DFT results

SevenNet-l3i5 (machine-learned potential) gives K₂NbVS₄ (space group P-6m2) an isotropic shear modulus μ (Hill approximation) of 32.02 GPa, a Hill Young's modulus E_H of 81.09 GPa, an elastic tensor component C11 of 100.1 GPa, an elastic tensor component C12 of 41.29 GPa, an elastic tensor component C13 of 23.37 GPa and an elastic tensor component C33 of 146.6 GPa.
r²SCAN gives neutral V(O) in La₇Al₈ThO₂₄ (space group R32) (under oxygen-rich conditions) an E_form of 6.68 eV.
HSE gives Sr₂SiS₈O₂₈ (space group P2₁/c) a calculated smallest direct band-gap energy E_g,dir of 7.20 eV and a calculated band gap with SOC of 7.20 eV.
r2SCAN+rVV10 predicts that ZrTiS₆ (space group Pm) has a distance to the convex hull of 17 meV/atom, an atomisation energy per atom of 4.95 eV atom⁻¹ and a mass density of 3.48 g/cc.
HSE06+SOC gives p-type transport in Ca₅ZnO₆ (space group C2/m) a thermoelectric power at 600 K and a carrier density of 1e+18 cm⁻³ of 862 uV/K, a thermoelectric power at 600 K and a carrier density of 1e+19 cm⁻³ of 663 uV/K, a thermoelectric power at 600 K and a carrier density of 1e+20 cm⁻³ of 465 uV/K and a thermoelectric power at 600 K and a carrier density of 1e+21 cm⁻³ of 269 uV/K.
r²SCAN gives Ca₂MgZn₂ (space group C2/c) a Zn–Zn nearest-neighbor distance of 2.51 angstrom, a Mg–Zn nearest-neighbor distance of 2.83 angstrom and a Ca–Zn nearest-neighbor distance of 3.20 angstrom.
r2SCAN+U gives CaLa₂VO₆ (space group P2₁/c) a V atomic magnetic moment μ(V) of 0.79 μB.
r²SCAN predicts that Sc₃GaS₆ (space group Cmc2₁) has an avg. Bader charge (Sc) of 1.88 e, an avg. Bader charge (Ga) of 1.31 e and an avg. Bader charge (S) of -1.16 e.
r²SCAN predicts that VMoGaC (space group P-3m1) has a CIE 1976 lightness of 75, an a* coordinate in CIELAB color space of 1, a CIELAB b* of 0.00 and a chroma (C*_ab) of 1.
r2SCAN with HSE06's shift gives amorphous Ge9In7Te72S12 (remark: a learned potential made the glass) an optical constant n at 1550 nm of 4.158.
r²SCAN predicts that LaAg₅Ga₂ (space group Immm) has a bare Drude plasma energy of 4.89 eV, a lowest principal unscreened plasma frequency of 4.48 eV, a lowest plasmon energy ħω_pl of 10.08 eV, a plasmonic figure of merit −ε′/ε″ at 633 nm of 1.0, an α_s (opaque sample) of 31 % and a luminous transmittance of a 10 nm thick film of 35 %.
r²SCAN predicts that Ba₂RhZn₃Ge₄ (space group P-4m2) has a CIE 1976 lightness of 79, an a* coordinate in CIELAB color space of -5, a CIELAB b* of 4 and a chroma (C*_ab) of 7.
r2SCAN+rVV10 with HSE06 band edges gives V(Ba) in Ba₄O₃ (space group P-43m) (at the allowed chemical potentials that minimize its formation energy) (remark: further charges may be stable) a formation energy (E_F = E_g/2) of 2.16 eV.
r2SCAN+rVV10 gives boron aluminum yttrium oxide glass (Al/(B+Al+Y) = 0.32, Y/(B+Al+Y) = 0.23) (remark: a learned potential made the glass) a longitudinal sound velocity of 6.05 km s⁻¹ and a shear wave speed of 3.17 km s⁻¹.
r2SCAN+rVV10 with HSE06 band edges predicts that lanthanum ferrite (110) covered by rubidium selenide (111) has a VBO (film − the substrate) of 2.13 eV and a CBO (film − the substrate) of 1.10 eV.
r²SCAN predicts that Ra₂AcRuO₆ (space group C2/m) has a distance to the convex hull of 0.0 meV/atom, an atomisation energy per atom of 5.53 eV atom⁻¹, a mass density of 8.65 g/cc and a SOC-corrected formation energy of -2.548 eV atom⁻¹.
r²SCAN predicts that LaYRh₄Ge₄ (space group P4/mmm) has a volume per atom of 18.1 Å3/atom.
r²SCAN predicts that Cu₂In₂O₅ (space group Pna2₁) has an avg. Bader charge (Cu) of 1.13 e, an avg. Bader charge (In) of 1.96 e and an avg. Bader charge (O) of -1.24 e.
r²SCAN predicts that BaSrMg₂F₈ (space group I-4) has a frequency of the strongest IR mode of 513 cm^-1, an integrated intensity of the strongest infrared absorption band of 741 km/mol, a combined IR intensity of all vibrational modes of 2846 km/mol and a highest infrared-active longitudinal optical mode frequency of 599 cm^-1.
r2SCAN+U gives BiNiB₃O₇ (space group Aem2) a bismuth 6s occupation number per atom of 1.8, an occupied Bi 6s band center relative to the valence band maximum of -8.57 eV, a bismuth 6p occupation number per atom of 1.3, an occupied Bi 6p band center relative to the valence band maximum of -4.13 eV, a nickel 3d occupation number per atom of 8.2 and an occupied Ni 3d band center relative to the valence band maximum of -2.31 eV.
r2SCAN+rVV10 gives Ag₂PuI₆ (space group R3) a formation energy from the elements of -0.73 eV atom⁻¹.
GW (G₀W₀@r2SCAN) predicts that Ba2CuNiO4 (space group C2/m) (-3% biaxial strain in the (001) plane, other dimensions held) has a calculated E_g of 2.01 eV.
DD-RSH-CAM gives V(C) in C₁₈H₁₅CrNO₃ (space group P-1) (Wyckoff site 2i, x = 0.01, y = 0.17, z = 0.91) a (0/-) acceptor level above the valence band of 4.63 eV, a (0/-) acceptor level below the conduction band of 1.13 eV, a (-/2-) double acceptor level above the valence band of 4.74 eV and a (-/2-) double acceptor level below the conduction band of 1.02 eV.
r²SCAN gives Ti5SiSb3 (space group P63/mcm) a modulus of rigidity of 77.8 GPa, a Young's modulus of elasticity of 193 GPa, a ν of 0.24, a mass density of 6.61 g/cc, a bulk modulus of 125 GPa and a universal anisotropy index A^U of 0.04.